Task: estimate the DFT-r2SCAN result for Sc3MgCo8 (R3m).
Answer: electric field gradient (EFG) V_zz at magnesium nuclei 0.04 ×10²¹ V/m²

Task: estimate the DFT-r2SCAN result for BaScO(AsO₄) (C2/c).
Answer: electric field gradient (EFG) V_zz at barium nuclei 14.1 ×10²¹ V/m², barium electric field gradient (EFG) asymmetry parameter 0.98, modulus of the barium nuclear quadrupole coupling e²Qq/h 80.6 MHz, highest pure quadrupole resonance frequency of barium 46.3 MHz, electric field gradient (EFG) V_zz at scandium nuclei -13.5 ×10²¹ V/m² and scandium electric field gradient (EFG) asymmetry parameter 0.30